Computed values

With r²SCAN+rVV10, we obtain for K3Na3MgBr8 [R-3m, no. 166] a potassium electric field gradient (V_zz) of -1.43 ×10²¹ V/m², a K quadrupolar asymmetry parameter η_Q of 0.27, a modulus of the potassium nuclear quadrupole coupling e²Qq/h of 2.08 MHz, a highest pure quadrupole resonance frequency of potassium of 1.05 MHz, a sodium electric field gradient (V_zz) of 0.28 ×10²¹ V/m² and a Na quadrupolar asymmetry parameter η_Q of 0.33.
With r²SCAN+rVV10, we obtain for La3Y2Bi3 [P63/mcm, no. 193] a bismuth electric field gradient (V_zz) of -17.0 ×10²¹ V/m², a Bi quadrupolar asymmetry parameter η_Q of 0.55, a modulus of the bismuth nuclear quadrupole coupling e²Qq/h of 174 MHz and a highest pure quadrupole resonance frequency of bismuth of 28.2 MHz.
Calculations on La2AgBi [P4/mmm, no. 123] with r²SCAN+rVV10 yield a bismuth electric field gradient (V_zz) of -19.4 ×10²¹ V/m², a Bi quadrupolar asymmetry parameter η_Q of 0.00, a modulus of the bismuth nuclear quadrupole coupling e²Qq/h of 198 MHz and a highest pure quadrupole resonance frequency of bismuth of 33.0 MHz.
Calculations on KLi2AsBr6 [R-3] with r²SCAN+rVV10 yield a bromine electric field gradient (V_zz) of 26.8 ×10²¹ V/m², a Br quadrupolar asymmetry parameter η_Q of 0.07, a modulus of the bromine nuclear quadrupole coupling e²Qq/h of 200 MHz and a highest pure quadrupole resonance frequency of bromine of 100 MHz.
Calculations on Y3Ir2AuZn3 [P-62m, no. 189] with r2SCAN yield an yttrium electric field gradient (V_zz) of 3.64 ×10²¹ V/m², an Y quadrupolar asymmetry parameter η_Q of 0.87, a zinc electric field gradient (V_zz) of 1.49 ×10²¹ V/m², a Zn quadrupolar asymmetry parameter η_Q of 0.36, a modulus of the zinc nuclear quadrupole coupling e²Qq/h of 4.38 MHz and a highest pure quadrupole resonance frequency of zinc of 1.28 MHz.
With r²SCAN+U+rVV10, we obtain for NiTeF2 [R-3m, no. 166] a nickel electric field gradient (V_zz) of 0.18 ×10²¹ V/m², a Ni quadrupolar asymmetry parameter η_Q of 0.00, a modulus of the nickel nuclear quadrupole coupling e²Qq/h of 0.721 MHz, a highest pure quadrupole resonance frequency of nickel of 0.361 MHz, a tellurium electric field gradient (V_zz) of -74.6 ×10²¹ V/m² and a Te quadrupolar asymmetry parameter η_Q of 0.00.
Calculations on Am(CO3)F [P-62m, no. 189] with r2SCAN yield a carbon electric field gradient (V_zz) of 3.15 ×10²¹ V/m² and a C quadrupolar asymmetry parameter η_Q of 0.03.
Calculations on Ba2NiZn6 [P-3m1, no. 164] with r2SCAN yield a barium electric field gradient (V_zz) of 0.12 ×10²¹ V/m², a Ba quadrupolar asymmetry parameter η_Q of 0.00, a modulus of the barium nuclear quadrupole coupling e²Qq/h of 0.659 MHz, a highest pure quadrupole resonance frequency of barium of 0.330 MHz, a nickel electric field gradient (V_zz) of -0.29 ×10²¹ V/m² and a Ni quadrupolar asymmetry parameter η_Q of 0.00.
With r2SCAN, we obtain for Ti2PtAgAl2 [P-6m2, no. 187] a titanium electric field gradient (V_zz) of -6.06 ×10²¹ V/m², a Ti quadrupolar asymmetry parameter η_Q of 0.00, a modulus of the titanium nuclear quadrupole coupling e²Qq/h of 36.2 MHz, a highest pure quadrupole resonance frequency of titanium of 7.75 MHz, a silver electric field gradient (V_zz) of 9.18 ×10²¹ V/m² and an Ag quadrupolar asymmetry parameter η_Q of 0.00.
With r²SCAN+rVV10, we obtain for WO(P2O7) [C2/m] a tungsten electric field gradient (V_zz) of -10.5 ×10²¹ V/m² and a W quadrupolar asymmetry parameter η_Q of 0.89.
With r²SCAN+rVV10, we obtain for Mg3MnTe4 [P-4m2, no. 115] a manganese electric field gradient (V_zz) of 0.54 ×10²¹ V/m², a Mn quadrupolar asymmetry parameter η_Q of 0.00, a modulus of the manganese nuclear quadrupole coupling e²Qq/h of 4.29 MHz and a highest pure quadrupole resonance frequency of manganese of 1.29 MHz.
Calculations on ordered In0.5Al0.5F3 [P-31c, no. 163] with r2SCAN yield an indium electric field gradient (V_zz) of -2.79 ×10²¹ V/m², an In quadrupolar asymmetry parameter η_Q of 0.00, a modulus of the indium nuclear quadrupole coupling e²Qq/h of 52.2 MHz, a highest pure quadrupole resonance frequency of indium of 8.69 MHz, an aluminum electric field gradient (V_zz) of -0.178 ×10²¹ V/m² and an Al quadrupolar asymmetry parameter η_Q of 0.00.
With r2SCAN, we obtain for Ag2Au9Ge [P4/mmm, no. 123] a silver electric field gradient (V_zz) of 0.40 ×10²¹ V/m², an Ag quadrupolar asymmetry parameter η_Q of 0.00, a germanium electric field gradient (V_zz) of 1.72 ×10²¹ V/m², a Ge quadrupolar asymmetry parameter η_Q of 0.00, a modulus of the germanium nuclear quadrupole coupling e²Qq/h of 8.13 MHz and a highest pure quadrupole resonance frequency of germanium of 1.35 MHz.
Calculations on C10H2Ag4O8 [P21/c] with r²SCAN+rVV10 yield a hydrogen electric field gradient (V_zz) of 2.70 ×10²¹ V/m², a H quadrupolar asymmetry parameter η_Q of 0.08, a modulus of the hydrogen nuclear quadrupole coupling e²Qq/h of 0.187 MHz and a highest pure quadrupole resonance frequency of hydrogen of 0.144 MHz.
Calculations on Ti6MnGa2 [P-62m, no. 189] with r2SCAN yield a manganese electric field gradient (V_zz) of 7.21 ×10²¹ V/m², a Mn quadrupolar asymmetry parameter η_Q of 0.07, a modulus of the manganese nuclear quadrupole coupling e²Qq/h of 57.5 MHz, a highest pure quadrupole resonance frequency of manganese of 17.2 MHz, a gallium electric field gradient (V_zz) of 10.2 ×10²¹ V/m² and a Ga quadrupolar asymmetry parameter η_Q of 0.05.
Calculations on C13H9N7O8S2Zn [C2/c, no. 15] with r²SCAN+rVV10 yield a zinc electric field gradient (V_zz) of 5.61 ×10²¹ V/m², a Zn quadrupolar asymmetry parameter η_Q of 0.86, a modulus of the zinc nuclear quadrupole coupling e²Qq/h of 16.6 MHz, a highest pure quadrupole resonance frequency of zinc of 4.48 MHz, a sulfur electric field gradient (V_zz) of 17.1 ×10²¹ V/m² and a S quadrupolar asymmetry parameter η_Q of 0.57.
With r2SCAN, we obtain for Y12Ni6Te [Im-3] an yttrium electric field gradient (V_zz) of -6.07 ×10²¹ V/m², an Y quadrupolar asymmetry parameter η_Q of 0.95, a nickel electric field gradient (V_zz) of 7.67 ×10²¹ V/m², a Ni quadrupolar asymmetry parameter η_Q of 0.81, a modulus of the nickel nuclear quadrupole coupling e²Qq/h of 30.1 MHz and a highest pure quadrupole resonance frequency of nickel of 16.6 MHz.
Calculations on Ta2FeCo [Amm2, no. 38] with r2SCAN yield an iron electric field gradient (V_zz) of 4.56 ×10²¹ V/m², a Fe quadrupolar asymmetry parameter η_Q of 0.89, a cobalt electric field gradient (V_zz) of 6.47 ×10²¹ V/m², a Co quadrupolar asymmetry parameter η_Q of 0.75, a modulus of the cobalt nuclear quadrupole coupling e²Qq/h of 65.7 MHz and a highest pure quadrupole resonance frequency of cobalt of 13.2 MHz.
Calculations on HfTiN [Pmn21, no. 31] with r2SCAN yield a hafnium electric field gradient (V_zz) of 21.4 ×10²¹ V/m², a Hf quadrupolar asymmetry parameter η_Q of 0.28, a modulus of the hafnium nuclear quadrupole coupling e²Qq/h of 1747 MHz, a highest pure quadrupole resonance frequency of hafnium of 371 MHz, a titanium electric field gradient (V_zz) of 4.52 ×10²¹ V/m² and a Ti quadrupolar asymmetry parameter η_Q of 0.79.
Calculations on Bi2CdO6 [P321, no. 150] with r2SCAN yield a cadmium electric field gradient (V_zz) of 1.90 ×10²¹ V/m² and a Cd quadrupolar asymmetry parameter η_Q of 0.63.
With r2SCAN, we obtain for Ca3RhIn3Ge2 [P-62m, no. 189] a calcium electric field gradient (V_zz) of 0.61 ×10²¹ V/m², a Ca quadrupolar asymmetry parameter η_Q of 0.96, a modulus of the calcium nuclear quadrupole coupling e²Qq/h of 0.600 MHz, a highest pure quadrupole resonance frequency of calcium of 0.116 MHz, a rhodium electric field gradient (V_zz) of 4.43 ×10²¹ V/m² and a Rh quadrupolar asymmetry parameter η_Q of 0.00.
Calculations on Fe(OH)Br [C2/m, no. 12] with r²SCAN+U+rVV10 yield an iron electric field gradient (V_zz) of 16.8 ×10²¹ V/m², a Fe quadrupolar asymmetry parameter η_Q of 0.23, an oxygen electric field gradient (V_zz) of 10.5 ×10²¹ V/m², an O quadrupolar asymmetry parameter η_Q of 0.30, a modulus of the oxygen nuclear quadrupole coupling e²Qq/h of 6.49 MHz and a highest pure quadrupole resonance frequency of oxygen of 1.91 MHz.
With r²SCAN+rVV10, we obtain for CuAlI2Br2 [C2, no. 5] a bromine electric field gradient (V_zz) of 26.2 ×10²¹ V/m², a Br quadrupolar asymmetry parameter η_Q of 0.72, a modulus of the bromine nuclear quadrupole coupling e²Qq/h of 196 MHz and a highest pure quadrupole resonance frequency of bromine of 106 MHz.
Calculations on BaRuVO6 [P312] with r2SCAN yield an oxygen electric field gradient (V_zz) of 3.86 ×10²¹ V/m², an O quadrupolar asymmetry parameter η_Q of 0.34, a modulus of the oxygen nuclear quadrupole coupling e²Qq/h of 2.39 MHz and a highest pure quadrupole resonance frequency of oxygen of 0.702 MHz.